Simulation summary

We ran r²SCAN on tetragonal lithium thorium rhodium germanide LiThRhGe₂ [I4̄m2] and found that its energy above hull is 0.0 meV/atom, its cohesive energy is 4.93 eV/atom, its states at Fermi level is 0.59 per eV per atom, its unenhanced Sommerfeld coefficient is 7.00 mJ/(mol K²), its density is 8.86 g/cm³ and its formation energy with spin-orbit coupling is -0.787 eV/atom. When cubic intermetallic ZrFeZn₄ [F4̄3m] is calculated with r²SCAN, the energy above hull is 114 meV/atom, the cohesive energy is 2.83 eV/atom, the states at Fermi level is 0.38 per eV per atom, the unenhanced Sommerfeld coefficient is 5.40 mJ/(mol K²) and the density is 7.68 g/cm³. We ran r²SCAN on orthorhombic scandium silicide Sc₂Si₃ [Fdd2] and found that its isochoric heat capacity (50 K) is 12.5 J/(mol K), its isochoric heat capacity (100 K) is 52.5 J/(mol K), its isochoric heat capacity (200 K) is 96.0 J/(mol K), its isochoric heat capacity (298 K) is 110.5 J/(mol K), its isochoric heat capacity (600 K) is 121.0 J/(mol K) and its isochoric heat capacity (1000 K) is 123.5 J/(mol K). When hexagonal indium zirconium nitride InZr₄N₃ [P6₃/mmc] is calculated with r²SCAN, the energy above hull is 0.0 meV/atom, the cohesive energy is 6.53 eV/atom, the states at Fermi level is 0.25 per eV per atom, the unenhanced Sommerfeld coefficient is 4.80 mJ/(mol K²) and the density is 7.36 g/cm³. We ran r²SCAN on monoclinic intermetallic Ni₂RhPt₈ [C2/m] and found that its energy above hull is 18 meV/atom, its cohesive energy is 5.54 eV/atom, its states at Fermi level is 1.07 per eV per atom, its unenhanced Sommerfeld coefficient is 27.6 mJ/(mol K²), its density is 18.56 g/cm³ and its formation energy with spin-orbit coupling is -0.056 eV/atom. We ran r²SCAN on orthorhombic intermetallic CaAg₄Al [Cmmm] and found that its energy above hull is 0.0 meV/atom, its cohesive energy is 3.08 eV/atom, its states at Fermi level is 0.42 per eV per atom, its unenhanced Sommerfeld coefficient is 5.88 mJ/(mol K²) and its density is 6.88 g/cm³. We ran r²SCAN on rhombohedral intermetallic Nb₃Fe₈Zn [R3m] and found that its energy above hull is 39 meV/atom, its cohesive energy is 4.85 eV/atom, its states at Fermi level is 0.82 per eV per atom, its unenhanced Sommerfeld coefficient is 23.0 mJ/(mol K²) and its density is 8.23 g/cm³. When trigonal cobalt iridium silicide Co₂IrSi₂ [P3m1] is calculated with PBEsol+DMFT, the electronic heat capacity coefficient γ is 15.070 mJ/(mol K²).